Calculated properties

Compound	Symmetry	Theory	Result
O6Ra2SrTe	#225	r2SCAN	average QTAIM charge of Ra 1.63 e; average QTAIM charge of Sr 1.60 e; average QTAIM charge of Te 3.40 e; average QTAIM charge of O -1.38 e
BaCaHSb	#187	r2SCAN+rVV10	computed VBM–CBM gap 1.3 eV